We ran r2SCAN on KBa₂Mn₂Bi₅ (Ama2, #40) and found that its magnetic moment is 0.01 μB/formula unit.
We ran r2SCAN+rVV10 on Sr₃ZnS₄ (R3m, #160) and found that its magnetic moment is 0.00 μB/formula unit.